Simulation summary

We ran DD-RSH-CAM on a F monovacancy (V_F) in CuBaSF (space group P4/nmm) and found that its trap level Et − Ev (+1/0) is 2.60 eV and its trap depth Ec − Et (+1/0) is 1.15 eV. When the Mg-F pair (Mg_Zn–Fᵢ) in ZnGaInO₄ (space group P2/m) (ordered alloy structure) is calculated with PBE0 (remark: Mg_Zn–F_i can rearrange into a lower defect), the trap level Et − Ev (0/-1) is 1.28 eV. When ZrRbCs₂OF₅ (space group I4mm) is calculated with r2SCAN, the nearest-neighbour bond length d(Zr–O) is 1.86 Å, the nearest-neighbour bond length d(Zr–F) is 2.07 Å, the nearest-neighbour bond length d(Rb–F) is 2.68 Å and the nearest-neighbour bond length d(Cs–F) is 3.26 Å. We ran r2SCAN+SOC on hole carriers in MgCN₂ (space group R-3m) and found that its highest power factor normalised by the relaxation time at 300 K is 15 ×10¹⁰ W/(m K² s), its highest power factor normalised by the relaxation time at 600 K is 43 ×10¹⁰ W/(m K² s) and its highest power factor normalised by the relaxation time at 900 K is 71 ×10¹⁰ W/(m K² s).